With vdW-DF2, we obtain for YCo3B2 (P6/mmm) a volume of the conventional unit cell (6 atoms) of 69.12 Å³.
With r2SCAN, we obtain for Cu2SnSb2 (P63/mmc) a volume of the conventional unit cell (10 atoms) of 209.8 Å³ and a volume per atom of 20.98 Å³.
With r2SCAN, we obtain for Li5PSe (P4/mmm) a volume of the conventional unit cell of 106.3 Å³ and a number of atoms in the cell of 7.
With r2SCAN, we obtain for Ti3CoPt2 (P4/mmm) a volume of the conventional unit cell of 88.44 Å³, a number of atoms in the cell of 6 and a volume per atom of 14.74 Å³.
Calculations on SrAcGaO4 (I4mm) with SevenNet-0+D3(BJ) (machine-learned potential) yield a volume of the conventional unit cell of 192.4 Å³, a number of formula units Z of 2 and a volume per atom of 13.74 Å³.
With HSEsol, we obtain for Ga4Al3N3Sb4 (R3m) a volume of the conventional unit cell (hexagonal axes) of 834.7 Å³ and a number of formula units Z of 3.
With r²SCAN+rVV10, we obtain for TlMnScSe3 (Cmcm) a volume of the conventional unit cell of 594.5 Å³ and a number of atoms in the cell of 24.
Calculations on AuAsO4 (C2/c) with SevenNet-l3i5 (machine-learned potential) yield a volume of the conventional unit cell of 399.1 Å³ and a number of formula units Z of 4.
With MACE-MPA-0 (machine-learned potential), we obtain for PdNi (P-3m1) a volume of the conventional unit cell (Z = 2) of 53.52 Å³.
Calculations on Sr3SnS4 (Pm-3m) with PBEsol yield a volume of the conventional unit cell of 207.8 Å³ and a number of atoms in the cell of 8.
With rVV10, we obtain for TiZr2TaSe8 (P2/m) a volume of the conventional unit cell (Z = 1) of 292.1 Å³.
With HSE06, we obtain for Cd4HgZnSe6 (P3m1) a volume of the conventional unit cell of 337.3 Å³ and a number of formula units Z of 1.